DFT results

Task: estimate the r2SCAN+rVV10 result for InGe4SeI2 (#164).
Answer: formation energy per atom -0.27 eV per atom